{"compound": "monoclinic C₁₉H₁₁Cl₂F₃N₄O", "space_group": "Cc, no. 9", "method": "r2SCAN+rVV10", "mean Bader basin volume (C) [Å³]": 9.7, "mean Bader basin volume (H) [Å³]": 5.9, "mean Bader basin volume (O) [Å³]": 17.3, "mean Bader basin volume (N) [Å³]": 15.4, "mean Bader basin volume (Cl) [Å³]": 29.9, "mean Bader basin volume (F) [Å³]": 15.5}
{"compound": "orthorhombic Au₂Ag₅Cu", "space_group": "Pbam, no. 55", "method": "r2SCAN", "mean Bader basin volume (Cu) [Å³]": 12.0, "mean Bader basin volume (Ag) [Å³]": 16.5, "mean Bader basin volume (Au) [Å³]": 19.3}